{"compound": "Po2Te3", "space_group": "P3121", "method": "DFT (PBEsol)", "unit cell volume [Å³]": 505.2, "number of formula units Z": 3, "volume per atom [Å³]": 33.68}
{"compound": "DyCd", "space_group": "Pm-3m", "method": "r2SCAN meta-GGA", "unit cell volume (Z = 1) [Å³]": 51.46}
{"compound": "YScN2", "space_group": "I41/amd", "method": "HSE06 hybrid DFT", "unit cell volume (16 atoms) [Å³]": 207.5}
{"compound": "orthorhombic Ti2NbVO8", "space_group": "Pmmm", "method": "PET-OMat-S (machine-learned potential)", "unit cell volume (Z = 1) [Å³]": 133.7, "volume per atom [Å³]": 11.15}
{"compound": "glaserite-type K3ErV2O8", "space_group": "P-3m1", "method": "r2SCAN meta-GGA", "unit cell volume (Z = 1) [Å³]": 225.3, "volume per atom [Å³]": 16.09}
{"compound": "monoclinic KLiCdSe2", "space_group": "C2/m", "method": "HSE06 hybrid DFT", "unit cell volume (Z = 4) [Å³]": 565.3}
{"compound": "orthorhombic Pb2SnS3", "space_group": "Pmmn", "method": "AM05", "remark": "doubtful", "unit cell volume (Z = 2) [Å³]": 308.6}
{"compound": "CdGa2SiAs4", "space_group": "I-42m", "method": "r2SCAN meta-GGA", "unit cell volume (Z = 2) [Å³]": 373.9}
{"compound": "Cs2Li4WO6", "space_group": "P-3m1", "method": "HSE06 hybrid DFT", "unit cell volume [Å³]": 172.8, "number of atoms in the cell": 13}
{"compound": "tetragonal YTeCl", "space_group": "P4/nmm", "method": "PET-OMat-S+D3(BJ) (machine-learned potential)", "unit cell volume (6 atoms) [Å³]": 147.6, "volume per atom [Å³]": 24.60}
{"compound": "KAg3Mg4F12", "space_group": "Im-3", "method": "r2SCAN meta-GGA", "unit cell volume (40 atoms) [Å³]": 483.2, "volume per atom [Å³]": 12.08}
{"compound": "monoclinic TaSe3 (tantalum triselenide)", "space_group": "P21/m", "method": "rev-vdW-DF2", "unit cell volume [Å³]": 349.3, "number of formula units Z": 4}
{"compound": "InSb", "space_group": "Immm", "method": "PET-OMAD-S (machine-learned potential)", "unit cell volume (Z = 2) [Å³]": 106.5}
{"compound": "orthorhombic MgZn2Te2S", "space_group": "Imm2", "method": "r2SCAN+rVV10", "unit cell volume (12 atoms) [Å³]": 315.8}
{"compound": "MgCu2GeTeSe3", "space_group": "Cm", "method": "DFT (PBEsol)", "unit cell volume [Å³]": 377.0, "number of atoms in the cell": 16}
{"compound": "orthorhombic Pb3HgRu4O14", "space_group": "Pmna", "method": "r2SCAN meta-GGA", "unit cell volume (44 atoms) [Å³]": 550.0}